Calculated properties

A Ti_{Zr} center in ZrInSb2 (space group Amm2, orthorhombic) (1 in 6) was studied in DFT (LDA) (remark: doubtful: it includes the strain energy of another functional's geometry), where its ΔE_sub equals 1.0 eV.
Y2Co2Al (space group Immm) was studied in DFT-r2SCAN, where its real part of the relative permittivity at 633 nm equals -1.5 and its imaginary part of the dielectric constant at a wavelength of 633 nm equals 19.
CeNi9Si2 (space group I41/amd, tetragonal) was studied in DFT-r2SCAN, where its ε2^inter(3 eV) equals 11 and its ε2^inter(5 eV) equals 5.9.
Within DFT-r2SCAN, YGa2Ge (space group P4/mmm, tetragonal) is found to have an ε2^inter(0.5 eV) of 81, an ε2^inter(0.75 eV) of 76, an ε2^inter(1 eV) of 42, an ε2^inter(1.25 eV) of 29, an ε2^inter(1.5 eV) of 25 and an ε2^inter(2 eV) of 24.
Fe3V2W(PO4)6 (space group R3) was studied in r2SCAN+U, where its abs(m_spin) on Fe (SOC) equals 4.00 Bohr magnetons, its abs(m_spin) on V (SOC) equals 2.26 Bohr magnetons, its abs(m_spin) on W (SOC) equals 0.41 Bohr magnetons and its total spin mag. moment incl. SO coupling equals 4.05 μB per formula unit.
Within r2SCAN + SOC, C5H6N2O5 (space group P-1) is found to have a valence-band spin splitting of 0.00 meV, a VB spin-splitting coefficient α of 0.00 eV Å, a conduction-electron spin splitting of 0.00 meV and a spin-splitting parameter α of the conduction band of 0.00 eV Å.
CsAu3Te2 (space group P-3m1) was studied in r2SCAN+rVV10, where its energy offset between the first and second valence bands equals 0.00 eV.
Within r2SCAN+U, La2CoPdO6 (space group R-3, rhombohedral) is found to have a ∂Eg/∂p of 0.0 meV/GPa, a computed band gap volume deformation potential of 0.01 eV, a computed V(∂Eg^dir/∂V) of -0.03 eV, a logarithmic volume derivative of the magnetic moment of 0.17 and a K of 168 GPa.
Cs3FeO4 (space group Imm2, orthorhombic) was studied in r2SCAN+U, where its mh* along b equals 13 m₀, its effective hole mass along the crystallographic c axis equals 15 m₀ and its mh* (∥ a) equals 28 m₀.
Within DFT-HSE06, Ba2AgTaO6 (space group Fm-3m, cubic) is found to have a largest sphere-integrated Ag moment magnitude of 0.81 Bohr magnetons and a largest sphere-integrated O moment magnitude of 0.14 Bohr magnetons.
The (110) surface of AgGaSe2 (space group Pmn21) (ending in Ga (out of GaSe) over Se (out of GaSe) and Se) was studied in r2SCAN+rVV10, where its displacement of surface gallium atoms away from the middle of the slab equals -1.97 Å.
CH4N2O (space group Pnma, orthorhombic) was studied in r2SCAN+rVV10, where its computed electronic band gap equals 5.7 eV.